First-principles data

Within r²SCAN, PuCoSn in P-62m is found to have a Pu 6d orbital occupancy per atom of 2.7, an E_F-referenced center of mass of the occupied Pu 6d partial DOS of -2.69 eV, a Pu 5f orbital occupancy per atom of 5.3, an E_F-referenced center of mass of the occupied Pu 5f partial DOS of -1.02 eV, a Co 3d orbital occupancy per atom of 7.8 and an E_F-referenced center of mass of the occupied Co 3d partial DOS of -1.80 eV.

Mn3RhPd12 in P4/mmm was studied in r²SCAN, where its Mn 3d orbital occupancy per atom equals 5.4, its E_F-referenced center of mass of the occupied Mn 3d partial DOS equals -2.86 eV, its Rh 4d orbital occupancy per atom equals 8.2, its E_F-referenced center of mass of the occupied Rh 4d partial DOS equals -2.40 eV, its Pd 4d orbital occupancy per atom equals 9.3 and its E_F-referenced center of mass of the occupied Pd 4d partial DOS equals -2.73 eV.

lanthanum diarsenide (LaAs2) in I4_1/amd was studied in r²SCAN, where its La 5d orbital occupancy per atom equals 2.0, its La 4f orbital occupancy per atom equals 0.2, its E_F-referenced center of mass of the occupied La 4f partial DOS equals -1.75 eV, its As 4s orbital occupancy per atom equals 1.6, its E_F-referenced center of mass of the occupied As 4s partial DOS equals -10.71 eV and its As 4p orbital occupancy per atom equals 3.4.

Within r²SCAN, Nb4C2AsS in P-6m2 is found to have an As 4p orbital occupancy per atom of 3.6, an E_F-referenced center of mass of the occupied As 4p partial DOS of -3.99 eV, a S 3p orbital occupancy per atom of 4.5 and an E_F-referenced center of mass of the occupied S 3p partial DOS of -5.77 eV.

CaPd2Zn9 in P6/mmm was studied in r²SCAN, where its Pd 4d orbital occupancy per atom equals 9.6, its E_F-referenced center of mass of the occupied Pd 4d partial DOS equals -3.47 eV, its Zn 3d orbital occupancy per atom equals 10 and its E_F-referenced center of mass of the occupied Zn 3d partial DOS equals -7.44 eV.

Within r²SCAN+rVV10, C6H8N2NiO4S in Cmcm is found to have a C 2p orbital occupancy per atom of 2.8, a carbon 2p band centre (filled states only, valence band top at zero) of -5.15 eV, an O 2p orbital occupancy per atom of 4.9, an oxygen 2p band centre (filled states only, valence band top at zero) of -4.62 eV, a S 3p orbital occupancy per atom of 1.2 and a sulfur 3p band centre (filled states only, valence band top at zero) of -7.79 eV.

Within r²SCAN, YScIr2 in Fm-3m is found to have an Y 4d orbital occupancy per atom of 2.3, an E_F-referenced center of mass of the occupied Y 4d partial DOS of -3.22 eV, a Sc 3d orbital occupancy per atom of 1.7, an E_F-referenced center of mass of the occupied Sc 3d partial DOS of -2.82 eV, an Ir 5d orbital occupancy per atom of 8.1 and an E_F-referenced center of mass of the occupied Ir 5d partial DOS of -2.87 eV.

CaMgAg2Ga2 in P-3m1 was studied in r²SCAN, where its Ag 4d orbital occupancy per atom equals 9.8, its E_F-referenced center of mass of the occupied Ag 4d partial DOS equals -5.46 eV, its Ga 4s orbital occupancy per atom equals 1.6, its E_F-referenced center of mass of the occupied Ga 4s partial DOS equals -6.34 eV, its Ga 4p orbital occupancy per atom equals 3.0 and its E_F-referenced center of mass of the occupied Ga 4p partial DOS equals -2.38 eV.

Y2AuAs in Cmcm was studied in r²SCAN, where its Y 4d orbital occupancy per atom equals 2.0, its Au 5d orbital occupancy per atom equals 9.6, its E_F-referenced center of mass of the occupied Au 5d partial DOS equals -4.99 eV, its As 4s orbital occupancy per atom equals 1.5, its E_F-referenced center of mass of the occupied As 4s partial DOS equals -10.75 eV and its As 4p orbital occupancy per atom equals 4.0.

Within r²SCAN, Ca(HF2)F in Cmce is found to have a H 1s orbital occupancy per atom of 0.3, a hydrogen 1s band centre (filled states only, valence band top at zero) of -5.66 eV, a F 2p orbital occupancy per atom of 5.7 and a fluorine 2p band centre (filled states only, valence band top at zero) of -1.41 eV.

Sc8C3O3N in R-3m was studied in r²SCAN, where its Sc 3d orbital occupancy per atom equals 1.6, its E_F-referenced center of mass of the occupied Sc 3d partial DOS equals -3.16 eV, its C 2p orbital occupancy per atom equals 3.5, its E_F-referenced center of mass of the occupied C 2p partial DOS equals -2.35 eV, its O 2p orbital occupancy per atom equals 5.0 and its E_F-referenced center of mass of the occupied O 2p partial DOS equals -5.81 eV.

Nb18P3O50 in P1 was studied in r²SCAN, where its Nb 4d orbital occupancy per atom equals 2.5, its E_F-referenced center of mass of the occupied Nb 4d partial DOS equals -6.33 eV, its P 3p orbital occupancy per atom equals 1.5, its E_F-referenced center of mass of the occupied P 3p partial DOS equals -7.37 eV, its O 2p orbital occupancy per atom equals 4.8 and its E_F-referenced center of mass of the occupied O 2p partial DOS equals -5.15 eV.

Within r²SCAN, EuMnNH2 in P4/mmm is found to have a N 2p orbital occupancy per atom of 4.1, an E_F-referenced center of mass of the occupied N 2p partial DOS of -3.62 eV, a H 1s orbital occupancy per atom of 1.1 and an E_F-referenced center of mass of the occupied H 1s partial DOS of -6.06 eV.

Within r²SCAN, Zr2ZnGa2 in C2/m is found to have a Ga 4p orbital occupancy per atom of 2.7 and an E_F-referenced center of mass of the occupied Ga 4p partial DOS of -2.68 eV.

Within r²SCAN+rVV10, Rb6Au2OBr2 in C2/m is found to have a Br 4p orbital occupancy per atom of 5.8 and a bromine 4p band centre (filled states only, valence band top at zero) of -3.03 eV.

Na3AsSO3·7H2O in P2_1 was studied in r²SCAN, where its O 2p orbital occupancy per atom equals 5.0, its oxygen 2p band centre (filled states only, valence band top at zero) equals -3.41 eV, its S 3p orbital occupancy per atom equals 4.8 and its sulfur 3p band centre (filled states only, valence band top at zero) equals -0.70 eV.

Within r²SCAN, Ti4TaIn3 in I4/mmm is found to have a Ti 3d orbital occupancy per atom of 2.9, an E_F-referenced center of mass of the occupied Ti 3d partial DOS of -1.33 eV, a Ta 5d orbital occupancy per atom of 4.2, an E_F-referenced center of mass of the occupied Ta 5d partial DOS of -1.38 eV, an In 5s orbital occupancy per atom of 1.1 and an E_F-referenced center of mass of the occupied In 5s partial DOS of -6.31 eV.

Sr2MgAu in Amm2 was studied in r²SCAN, where its Au 5d orbital occupancy per atom equals 9.9 and its E_F-referenced center of mass of the occupied Au 5d partial DOS equals -4.66 eV.

Ba2MnCrO6 in C2/m was studied in r²SCAN+U, where its Ba 5p orbital occupancy per atom equals 5.9, its barium 5p band centre (filled states only, valence band top at zero) equals -11.19 eV, its Mn 3d orbital occupancy per atom equals 4.8, its manganese 3d band centre (filled states only, valence band top at zero) equals -4.09 eV, its Cr 3d orbital occupancy per atom equals 4.0 and its chromium 3d band centre (filled states only, valence band top at zero) equals -3.21 eV.

Ca3Mg2Al in P4/mmm was studied in r²SCAN, where its Al 3p orbital occupancy per atom equals 3.1 and its E_F-referenced center of mass of the occupied Al 3p partial DOS equals -1.33 eV.

Within r²SCAN, ScZrSn2 in P2/c is found to have a Sc 3d orbital occupancy per atom of 1.9, an E_F-referenced center of mass of the occupied Sc 3d partial DOS of -1.65 eV, a Zr 4d orbital occupancy per atom of 3.2, an E_F-referenced center of mass of the occupied Zr 4d partial DOS of -1.86 eV, a Sn 5s orbital occupancy per atom of 1.4 and an E_F-referenced center of mass of the occupied Sn 5s partial DOS of -7.92 eV.

Y2Ni2Ir5 in R-3m was studied in r²SCAN, where its Y 4d orbital occupancy per atom equals 2.1, its E_F-referenced center of mass of the occupied Y 4d partial DOS equals -2.95 eV, its Ni 3d orbital occupancy per atom equals 8.8, its E_F-referenced center of mass of the occupied Ni 3d partial DOS equals -1.96 eV, its Ir 5d orbital occupancy per atom equals 8.0 and its E_F-referenced center of mass of the occupied Ir 5d partial DOS equals -3.25 eV.

InTa3O9 in Pnma was studied in r²SCAN, where its In 5s orbital occupancy per atom equals 0.5, its indium 5s band centre (filled states only, valence band top at zero) equals -5.47 eV, its In 5p orbital occupancy per atom equals 0.6, its indium 5p band centre (filled states only, valence band top at zero) equals -4.05 eV, its Ta 5d orbital occupancy per atom equals 2.3 and its tantalum 5d band centre (filled states only, valence band top at zero) equals -4.52 eV.

Within r²SCAN+rVV10, MnIn4SnSe8 in R3m is found to have a Mn 3d orbital occupancy per atom of 5.3, an E_F-referenced center of mass of the occupied Mn 3d partial DOS of -3.71 eV, an In 5s orbital occupancy per atom of 1.0, an E_F-referenced center of mass of the occupied In 5s partial DOS of -6.76 eV, an In 5p orbital occupancy per atom of 1.6 and a Sn 5s orbital occupancy per atom of 1.8.

Sr2Pd4Bi3Sb in P-4m2 was studied in r²SCAN+rVV10, where its Pd 4d orbital occupancy per atom equals 9.4, its E_F-referenced center of mass of the occupied Pd 4d partial DOS equals -3.13 eV, its Bi 6s orbital occupancy per atom equals 1.8, its E_F-referenced center of mass of the occupied Bi 6s partial DOS equals -11.31 eV, its Bi 6p orbital occupancy per atom equals 3.6 and its E_F-referenced center of mass of the occupied Bi 6p partial DOS equals -3.09 eV.

VFePdPt in I-4m2 was studied in r²SCAN, where its V 3d orbital occupancy per atom equals 3.8, its E_F-referenced center of mass of the occupied V 3d partial DOS equals -1.98 eV, its Fe 3d orbital occupancy per atom equals 6.5, its E_F-referenced center of mass of the occupied Fe 3d partial DOS equals -3.28 eV, its Pd 4d orbital occupancy per atom equals 9.3 and its E_F-referenced center of mass of the occupied Pd 4d partial DOS equals -3.70 eV.

Within r²SCAN+U, Ruddlesden–Popper SrLa2Fe2O7 in I4/mmm is found to have an O 2p orbital occupancy per atom of 5.0 and an oxygen 2p band centre (filled states only, valence band top at zero) of -2.43 eV.

YCo2Sb2 in I4/mmm was studied in r²SCAN, where its Sb 5p orbital occupancy per atom equals 3.6 and its E_F-referenced center of mass of the occupied Sb 5p partial DOS equals -4.33 eV.

Within r²SCAN, YPt3Sn in I4mm is found to have a Sn 5p orbital occupancy per atom of 2.7 and an E_F-referenced center of mass of the occupied Sn 5p partial DOS of -3.79 eV.

Within r²SCAN, Mg4Pd2GeSi in P-6m2 is found to have a Si 3p orbital occupancy per atom of 3.7 and an E_F-referenced center of mass of the occupied Si 3p partial DOS of -3.55 eV.

Within r²SCAN, Sr2ScAg3Sn4 in P-4m2 is found to have a Sn 5p orbital occupancy per atom of 3.4 and an E_F-referenced center of mass of the occupied Sn 5p partial DOS of -2.09 eV.

Within r²SCAN+rVV10, Rb2PdP2 in Cmcm is found to have a Rb 4p orbital occupancy per atom of 6.0, a rubidium 4p band centre (filled states only, valence band top at zero) of -12.16 eV, a Pd 4d orbital occupancy per atom of 9.2, a palladium 4d band centre (filled states only, valence band top at zero) of -2.70 eV, a P 3p orbital occupancy per atom of 3.9 and a phosphorus 3p band centre (filled states only, valence band top at zero) of -2.75 eV.